Computed values

Q: What does DFT (r2SCAN) give for SnRhCa (Pnma)?
A: The energy above hull is 26 meV/atom, the cohesive energy is 4.32 eV/atom, the states at Fermi level is 0.58 per eV per atom, the unenhanced Sommerfeld coefficient is 4.08 mJ/(mol K²), the density is 6.66 g/cm³ and the formation energy with spin-orbit coupling is -0.722 eV/atom.

Task: estimate the DFT (r2SCAN) result for CuRhCoHf (Pmmm).
Answer: energy above hull 86 meV/atom, cohesive energy 5.51 eV/atom, states at Fermi level 0.39 per eV per atom, unenhanced Sommerfeld coefficient 3.64 mJ/(mol K²), density 12.11 g/cm³ and formation energy with spin-orbit coupling -0.406 eV/atom

Q: What does DFT (r2SCAN) give for Co5NbTi6 (Immm)?
A: The energy above hull is 63 meV/atom, the cohesive energy is 5.12 eV/atom, the states at Fermi level is 0.48 per eV per atom, the unenhanced Sommerfeld coefficient is 13.7 mJ/(mol K²) and the density is 6.73 g/cm³.

Task: estimate the DFT (r2SCAN) result for RhAgSe4 (P2/m).
Answer: energy above hull 34 meV/atom, cohesive energy 3.35 eV/atom, states at Fermi level 0.15 per eV per atom, unenhanced Sommerfeld coefficient 2.10 mJ/(mol K²) and density 6.65 g/cm³